DFT results

- strontium metaborate [Pbcn], compare: structure: PBEsol against the same structure ΔE (PBEsol) with respect to the trial's reported lower-lying structure 43 meV/atom